With revTPSS, we obtain for V4TaSi3 (space group I4/mcm) a volume of the conventional unit cell of 430.9 Å³ and a number of formula units Z of 4. With SOGGA, we obtain for ZnMg3SeTe3 (space group Cm) a volume of the conventional unit cell (16 atoms) of 478.4 Å³. Calculations on MoLi4Cs2O6 (space group P-3m1) with PET-OMat-S (machine-learned potential) yield a volume of the conventional unit cell of 177.0 Å³, a number of atoms in the cell of 13 and a volume per atom of 13.62 Å³. With PBEsol, we obtain for SnOSe (space group Cm) a volume of the conventional unit cell of 488.4 Å³ and a number of formula units Z of 8. Calculations on ZnCdMg2Se4 (space group P4mm) with PBEsol yield a volume of the conventional unit cell of 163.1 Å³, a number of formula units Z of 1 and a volume per atom of 20.39 Å³. With PBEsol, we obtain for Sn2Pb4SeTe5 (space group P3m1) a volume of the conventional unit cell of 381.0 Å³ and a number of formula units Z of 1. With PBEsol, we obtain for Tm10Ca5H4O10F16 (space group P-3m1) a volume of the conventional unit cell of 558.9 Å³ and a number of formula units Z of 1. Calculations on AuMnSc2C (space group P4/mmm) with optPBE-vdW (remark: not the ground state) yield a volume of the conventional unit cell of 79.41 Å³ and a number of atoms in the cell of 5. Calculations on Zn4HfP4 (space group P-3m1) with r²SCAN+rVV10 yield a volume of the conventional unit cell of 165.3 Å³, a number of atoms in the cell of 9 and a volume per atom of 18.37 Å³. Calculations on SnNiCu2 (space group Amm2) with SevenNet-0 (machine-learned potential) yield a volume of the conventional unit cell (Z = 4) of 220.9 Å³. With PBEsol, we obtain for NbTa3CN3 (space group Pm) a volume of the conventional unit cell (8 atoms) of 86.17 Å³. With r²SCAN, we obtain for Mg3AgTe4 (space group P-43m) a volume of the conventional unit cell of 267.0 Å³ and a number of formula units Z of 1. With PBEsol, we obtain for CdPb4TeS4 (space group Immm) a volume of the conventional unit cell (Z = 2) of 517.7 Å³. With MACE-MPA-0 (machine-learned potential), we obtain for Re4CrSi3 (space group I4/mcm) a volume of the conventional unit cell of 416.7 Å³ and a number of formula units Z of 4. With r²SCAN+rVV10, we obtain for AlZn2CuSe4 (space group I-42m) a volume of the conventional unit cell (Z = 2) of 350.6 Å³. With PBE+U, we obtain for Ni4CaO6 (space group Cmcm) a volume of the conventional unit cell of 447.5 Å³ and a number of atoms in the cell of 44.